Computed values

At the PET-MAD-S 1.6 (machine-learned potential) level, orthorhombic PbCsBr₃ (Pnma, #62) shows a conventional cell volume (20 atoms) of 769.4 Å³ and a volume per atom of 38.47 Å³.
At the PBEsol level, Cu₂AsBr (P3m1, #156) shows a conventional cell volume of 79.32 Å³ and a number of atoms in the cell of 4.
At the r2SCAN+rVV10 level, Sr₃K₂Br₈ (C2/m, #12) shows a conventional cell volume of 1031 Å³ and a number of formula units Z of 2.
According to PBEsol, cubic Laves phase W₂Hf has a conventional cell volume (Z = 8) of 429.3 Å³.
At the HSE06 level, Cu₂LuLaO₂Te₂ (P4mm, #99) shows a conventional cell volume (Z = 1) of 155.1 Å³.
At the r2SCAN level, PtBi₃Ge₆O₁₈ (P1, #1) shows a conventional cell volume of 409.9 Å³ and a number of formula units Z of 1.
According to r2SCAN+rVV10, GaSc₂As (Cmcm, #63) has a conventional cell volume of 322.9 Å³ and a number of atoms in the cell of 16.
According to r2SCAN, AuNi₉Fe₂ (P4/mmm, #123) has a conventional cell volume of 135.8 Å³ and a number of formula units Z of 1.
According to r2SCAN, ScGeBO₅ (Cmme, #67) has a conventional cell volume (Z = 4) of 327.7 Å³ and a volume per atom of 10.24 Å³.
At the HSE06 level, SnO2 (I4/m) shows a conventional cell volume of 360.5 Å³ and a number of formula units Z of 8.
According to PBEsol, Sc₃As₂S (C2/c, #15) has a conventional cell volume (Z = 4) of 455.4 Å³.
According to r2SCAN+U+rVV10, TcNiAsO₇ (P3̄, #147) has a conventional cell volume (Z = 2) of 237.0 Å³.
According to r2SCAN, Fr2CuBr5 (P4/mmm) has a conventional cell volume (8 atoms) of 308.7 Å³.
At the r2SCAN level, Al₂₄Sr₁₆SbO₄₈Se₃ (F4̄3m, #216) shows a conventional cell volume of 6528 Å³ and a number of atoms in the cell of 368.
At the r2SCAN level, CuNi₃Ca₂Si₄ (P4̄m2, #115) shows a conventional cell volume of 151.5 Å³ and a number of formula units Z of 1.
According to SevenNet-0 (machine-learned potential), FeAgNaBr₄ (P2/m, #10) has a conventional cell volume of 196.9 Å³ and a number of formula units Z of 1.
According to HSE06, AgRbSiBr₆ (P312, #149) has a conventional cell volume (9 atoms) of 320.5 Å³.
According to LDA, Cu₂SrSi₂ (I4/mmm, #139) has a conventional cell volume of 162.7 Å³, a number of formula units Z of 2 and a volume per atom of 16.27 Å³.
According to MS-PBEl, Ag₂SrBaP₂ (P3̄m1, #164) has a conventional cell volume of 150.6 Å³, a number of atoms in the cell of 6 and a volume per atom of 25.09 Å³.
At the r2SCAN level, RuTaSi (P2₁/m, #11) shows a conventional cell volume of 262.8 Å³ and a number of atoms in the cell of 18.
According to r2SCAN+rVV10, ReVFeO₆ (P4̄2₁m, #113) has a conventional cell volume (Z = 2) of 185.6 Å³ and a volume per atom of 10.31 Å³.
According to HSE06, GaInNAs (Pmn2₁, #31) has a conventional cell volume of 149.5 Å³ and a number of atoms in the cell of 8.
At the PBEsol level, VTa₂O₆ (C2/m, #12) shows a conventional cell volume of 219.0 Å³ and a number of formula units Z of 2.
At the PBEsol level, Au2Ag4In3Sn (Amm2) shows a conventional cell volume (Z = 2) of 390.4 Å³.
At the r2SCAN+rVV10 level, MoAlHg₂Mg₈Te₁₂ (P1, #1) shows a conventional cell volume of 798.7 Å³ and a number of atoms in the cell of 24.
At the r2SCAN level, ordered BaS₀.₅Te₀.₅ (R3m, #160) shows a conventional cell volume (hexagonal axes, 12 atoms) of 610.0 Å³ and a volume per atom of 50.83 Å³.
At the r2SCAN level, Al₈SbAs₇ (F4̄3m, #216) shows a conventional cell volume of 1511 Å³ and a number of formula units Z of 4.
According to PET-OMat-S (machine-learned potential), Au₂Pd₃La (P6/mmm, #191) has a conventional cell volume of 119.0 Å³ and a number of formula units Z of 1.
At the r2SCAN level, Pt₅RbGe₃ (Cmcm, #63) shows a conventional cell volume (36 atoms) of 677.9 Å³.
At the PBE level, face-centered cubic Cu shows a conventional cell volume (4 atoms) of 48.00 Å³.
According to TPSS, Nb₂VZrN₄ (P3m1, #156) has a conventional cell volume (8 atoms) of 85.26 Å³ and a volume per atom of 10.66 Å³.
At the HSE06 level, Mg₄TeSe₃ (R3m, #160) shows a conventional cell volume (hexagonal axes) of 674.2 Å³, a number of formula units Z of 3 and a volume per atom of 28.09 Å³.